First-principles data

tetragonal AgTi (P4/mmm) by EAM (force field) → lowest optical phonon at the zone centre (negative if imaginary) 138.6 cm⁻¹
cubic MnSrRb₂Br₆ (Fm3̄m) by HSE06 → calculated band gap 4.92 eV
tetragonal In₃CuSr (I4mm), Ba on the Sr site, substitution level 1/5 by HSE06 → density of states within about 0.4 eV of the Fermi level 0.356 states/eV per atom
tetragonal TiPbO₃ (P4mm) by r2SCAN+D4 → lattice constant a 3.854 Å, lattice constant c 4.357 Å [experiment: a = 3.898, c = 4.151 Å (macedonite)]
monoclinic SnY₂Te₄ (C2/m) by HSE06 with spin–orbit coupling → undoped Seebeck coefficient with scattering by density of states (600 K) 79 μV/K, undoped Seebeck coefficient with scattering by density of states (900 K) 53 μV/K
monoclinic Sn₃PtLa (P2₁/m) by r²SCAN → formation energy -0.70 eV/atom
tetragonal Sn₂CdBeP₄(001) surface (I4̄), outermost layer half a plane of P, subsurface CdSn and, on the other side, outermost layer half a plane of P, subsurface BeSn by r²SCAN → mean surface energy 0.83 J/m², filled surface states above valence top 0.14 eV, empty surface states below conduction bottom 0.47 eV, mean tensile surface stress averaged over directions 1.0 N/m
monoclinic Sr₂GeTe₂S₂ (P2₁/m) by r2SCAN+rVV10 → electrons per atom (filled shells, Ge 4s) 1.3, band centre from the valence band top (filled shells, Ge 4s) -10.08 eV, electrons per atom (filled shells, Ge 4p) 2.4, electrons per atom (filled shells, Te 5s) 1.8, band centre from the valence band top (filled shells, Te 5s) -10.62 eV, electrons per atom (filled shells, Te 5p) 4.8